r2SCAN gives tetragonal BaIn11 [I4_1/amd] a crystal binding energy relative to isolated atoms of 2.53 eV atom⁻¹, a density of states at the Fermi energy of 0.44 per eV per atom, a bare linear specific-heat coefficient γ_b of 12.4 mJ/(mol K²) and a calculated density of 6.78 g/cm³.

r2SCAN gives In12Ga2Sn5 [C2/m] a crystal binding energy relative to isolated atoms of 2.59 eV atom⁻¹, a density of states at the Fermi energy of 0.47 per eV per atom, a bare linear specific-heat coefficient γ_b of 21.1 mJ/(mol K²), a calculated density of 6.89 g/cm³ and an E_form (SOC) of 0.079 eV atom⁻¹.

r2SCAN predicts that tetragonal TiNb2Mn3 [P4/mmm] has a crystal binding energy relative to isolated atoms of 4.57 eV atom⁻¹, a density of states at the Fermi energy of 0.52 per eV per atom, a bare linear specific-heat coefficient γ_b of 7.32 mJ/(mol K²) and a calculated density of 7.96 g/cm³.

r2SCAN predicts that Cr5FeRh6 [Immm] has a crystal binding energy relative to isolated atoms of 4.72 eV atom⁻¹, a density of states at the Fermi energy of 0.98 per eV per atom, a bare linear specific-heat coefficient γ_b of 27.7 mJ/(mol K²) and a calculated density of 9.59 g/cm³.